Calculated properties

FeMnScSi$_2$ (space group No. 119)
functional: r²SCAN+SOC
orbital moment of Sc for c-axis magnetisation: -0.002 μB

CoTi$_2$V (space group No. 225)
functional: r²SCAN+SOC
Ti orbital moment for magnetization along the a axis: -0.003 μB
V orbital moment for magnetization along the a axis: -0.017 μB
Co orbital moment for magnetization along the a axis: 0.028 μB

L21 AlTiZr$_2$
functional: r²SCAN+SOC
Ti orbital moment for magnetization along the a axis: -0.028 μB

Br$_6$K$_2$RbV (space group No. 146)
functional: r²SCAN+SOC
orbital moment of V for c-axis magnetisation: 0.007 μB
V orbital moment for magnetization along the a axis: -0.034 μB

AlAuV$_2$ (space group No. 139)
functional: r²SCAN+SOC
orbital moment of V for c-axis magnetisation: -0.023 μB
V orbital moment for magnetization along the a axis: -0.019 μB